Calculated properties

Al1 Au2 Sr2 [C2/c]; r²SCAN; absorption cross section per unit volume of a small sphere in water from 400 to 700 nm: 31 μm²/μm³; absorption cross section per unit volume of a small sphere in water from 700 to 1350 nm: 4.9 μm²/μm³
K2 Mn1 P2 S6 [P2₁/c]; r²SCAN+rVV10; magnetic moment: 0.00 μ_B/atom
B1 Na2 O3 Rb1 [Pmmn], N dopant on an O site, Wyckoff 4f, x = 0.54, y = 0.25, z = 0.66; DD-RSH-CAM; charge-state transition level (−/0) referenced to the VBM: 5.34 eV; charge-state transition level (−/0) under the CBM: 2.27 eV
Cmcm CrB(111) on R-3m NaTmS2(0001); r²SCAN+rVV10 (remark: this method failed a lab check: work of separation); ideal work of separation (W_sep): 0.46 J/m²